Lu2MgS4 (Fd-3m), interstitial H; r2SCAN+rVV10, against HSE06's band edges; defect's deepest level, from the nearer band edge: 0.86 eV; defect's donor level, below the conduction-band bottom: 0.86 eV; defect's acceptor level, above the valence-band top: 2.00 eV; formation energy of interstitial H⁺ at the valence-band top: 0.00 eV